First-principles data

1. cubic Lu3FeSb (space group Pm-3m): optB88-vdW volume of the conventional unit cell 124.4 Å³, number of formula units Z 1
2. orthorhombic CdZnMnTe3 (space group Imm2): r2SCAN unit cell volume (Z = 2) 379.8 Å³
3. tetragonal Pd2Cu4Sn (space group P4/nmm): r2SCAN unit cell volume (Z = 2) 198.9 Å³
4. delta-MoN (space group P63mc): r2SCAN+D3(BJ) volume of the unit cell (Z = 8) 159.1 Å³, volume per atom 9.942 Å³
5. tetragonal In2BiAs (space group I-42d): r2SCAN+rVV10 conventional cell volume (16 atoms) 521.4 Å³
6. Lu2Mn3NiGe4 (space group C222): PBEsol unit cell volume (Z = 2) 310.1 Å³, volume per atom 15.51 Å³
7. SiSe (space group Imma): LDA cell volume V 204.0 Å³, number of formula units Z 4
8. orthorhombic In3Al2B3P8 (space group P222): MS-B86bl volume of the unit cell 299.9 Å³, number of formula units Z 1
9. orthorhombic bismuth metasilicate (Bi2SiO5) (space group Cmc21): PBEsol unit cell volume 442.9 Å³, number of atoms in the cell 32
10. rhombohedral Ba2LaTaO6 (space group R-3): PBE volume of the conventional unit cell (hexagonal axes, 30 atoms) 497.0 Å³
11. trigonal CoAs2O6 (space group P-31m): HSE06 (remark: not the ground state) volume of the unit cell 89.14 Å³, number of formula units Z 1
12. tetragonal Sr2ScBiO6 (space group I4/m): r2SCAN conventional cell volume 276.1 Å³, number of atoms in the cell 20
13. orthorhombic FeRhNi4 (space group Amm2): r2SCAN volume of the unit cell (Z = 2) 136.8 Å³, volume per atom 11.40 Å³
14. HfIrAu (space group I4mm): r2SCAN cell volume (6 atoms) 104.8 Å³
15. monoclinic KCuMn2O6 (space group C2/m): r2SCAN+U cell volume V (20 atoms) 274.6 Å³
16. orthorhombic HfAsTe (space group Immm): r2SCAN+rVV10 unit cell volume (12 atoms) 266.4 Å³, volume per atom 22.20 Å³
17. tetragonal MgYLuO4 (space group I4mm): LDA unit cell volume 156.5 Å³, number of atoms in the cell 14, volume per atom 11.18 Å³
18. orthorhombic lutetium monosilicide (LuSi) (space group Cmcm): r2SCAN+rVV10 volume of the conventional unit cell 157.2 Å³, number of atoms in the cell 8, volume per atom 19.65 Å³
19. cubic lutetium bismuthide (LuBi) (space group Pm-3m): r2SCAN unit-cell volume (Z = 1) 55.63 Å³
20. Sn2Sb2Te5 (space group P-3m1): LDA volume of the conventional unit cell (9 atoms) 276.8 Å³
21. hexagonal GdHCl2 (space group P63/mmc): r2SCAN+rVV10 unit-cell volume 160.2 Å³, number of atoms in the cell 8
22. triclinic Na2LaNiAl21O35 (space group P-1): r2SCAN unit cell volume (60 atoms) 610.2 Å³
23. tetragonal BaAl4As2O12 (space group I4/m): r2SCAN unit cell volume (76 atoms) 787.4 Å³
24. TaSn3S8 (space group P-3m1): rev-vdW-DF2 conventional cell volume (12 atoms) 265.1 Å³
25. orthorhombic PbAlF7 (space group Imma): r2SCAN unit-cell volume (Z = 4) 545.4 Å³
26. rhombohedral RbNiF6 (space group R-3m): optPBE-vdW unit cell volume (hexagonal axes, 24 atoms) 363.1 Å³, volume per atom 15.13 Å³
27. LaPd4Al2 (space group I4/mmm): PBEsol volume of the conventional unit cell (14 atoms) 237.1 Å³
28. orthorhombic SrLaNI2 (space group Ima2): r2SCAN+rVV10 unit-cell volume 641.2 Å³, number of formula units Z 4
29. trigonal Ga3AlP2Sb2 (space group P3m1): LDA cell volume V 189.2 Å³, number of formula units Z 1, volume per atom 23.65 Å³
30. tetragonal CZTS (Cu2ZnSnS4) (space group I-42m): HSE06 cell volume V 321.5 Å³, number of atoms in the cell 16, volume per atom 20.09 Å³
31. monoclinic Rh4AlGa3Ge2 (space group Cm): r2SCAN unit cell volume 309.0 Å³, number of formula units Z 2
32. monoclinic Os2O5 (space group C2/c): r2SCAN volume of the conventional unit cell 304.4 Å³, number of formula units Z 4